Computed values

## Hf2TiPt9 (space group P-3m1)
GGA-PBEsol results
unit-cell volume: 186.1 Å³
number of formula units Z: 1

## CsLaCuO$_{3}$ (space group C2/m)
r2SCAN+U results
unit-cell volume: 418.1 Å³
number of formula units Z: 4
volume per atom: 17.42 Å³

## HgCdSeTe (space group P3m1)
GGA-PBEsol results
unit-cell volume: 252.3 Å³
number of atoms in the cell: 8

## EuMoBC (space group Pnma)
PBE+U results
unit-cell volume (Z = 4): 249.1 Å³

## ScNi$_{2}$Zn (space group Fm-3m)
r²SCAN results
unit-cell volume (16 atoms): 213.8 Å³
volume per atom: 13.36 Å³

## zinc-blende GaBi
r²SCAN results
unit-cell volume (8 atoms): 256.5 Å³

## ZnCdHgS$_{3}$ (space group Cc)
r²SCAN results
unit-cell volume: 562.6 Å³
number of formula units Z: 4

## Ba2Ag2O (space group P-3m1)
r²SCAN results
unit-cell volume (Z = 1): 138.8 Å³
volume per atom: 27.75 Å³

## ZrSi$_{3}$CGe$_{3}$ (space group Pmm2)
MACE-MPA-0 (machine-learned potential) results
unit-cell volume (8 atoms): 157.9 Å³
volume per atom: 19.74 Å³

## GaAl$_{3}$PAs$_{3}$ (space group P3m1)
MS1 results
unit-cell volume: 180.3 Å³
number of formula units Z: 1

## Cu2ZnGeSe3Te (space group Cm)
HSEsol results
unit-cell volume (16 atoms): 360.5 Å³

## Mo3WSe8 (space group Cm)
r2SCAN+D3(BJ) results
unit-cell volume (24 atoms): 491.3 Å³

## Cs$_{2}$HgTaBr$_{6}$ (space group Pmmn)
r2SCAN+rVV10 results
unit-cell volume: 812.0 Å³
number of formula units Z: 2

## VCo$_{3}$Al$_{2}$ (space group P4/mmm)
LDA results
unit-cell volume: 66.20 Å³
number of atoms in the cell: 6
volume per atom: 11.03 Å³

## Ta$_{3}$MnIr$_{4}$ (space group Cmmm)
r²SCAN results
unit-cell volume: 246.5 Å³
number of formula units Z: 2

## LuScMn$_{4}$C$_{4}$ (space group F222)
HSE results
unit-cell volume: 426.6 Å³
number of formula units Z: 4

## Cs$_{2}$SiF$_{6}$ (space group P6$_{3}$mc)
r²SCAN results
unit-cell volume: 330.7 Å³
number of atoms in the cell: 18

## Ta9Ir (space group C2/m)
GGA-PBEsol results
unit-cell volume (Z = 2): 343.7 Å³

## LaRu$_{2}$SiP (space group Fmm2)
SOGGA results
unit-cell volume: 333.3 Å³
number of formula units Z: 4

## Cu$_{2}$Au$_{2}$InSb (space group Imm2)
GGA-PBEsol results
unit-cell volume (12 atoms): 210.6 Å³

## MgS (space group P6$_{3}$mc)
SevenNet-l3i5+D3(BJ) (machine-learned potential) results
unit-cell volume (Z = 6): 267.8 Å³

## CaCu$_{2}$GaGe (space group I4mm)
r²SCAN results
unit-cell volume (10 atoms): 174.0 Å³
volume per atom: 17.40 Å³

## CaSn$_{3}$PbS$_{5}$ (space group Imm2)
HSE results
unit-cell volume (Z = 2): 497.3 Å³

## ScTi$_{3}$N$_{4}$ (space group Cmmm)
PET-OMat-S (machine-learned potential) results
unit-cell volume: 160.2 Å³
number of atoms in the cell: 16